{"formula": "NiSn2O5", "sg": "Cmcm", "xc": "r2SCAN", "total spin moment [μB/formula unit]": 0.00}
{"formula": "SnBi₂Se₄", "sg": "R3̄m", "xc": "r²SCAN+rVV10", "net moment per formula unit [μB]": 0.00}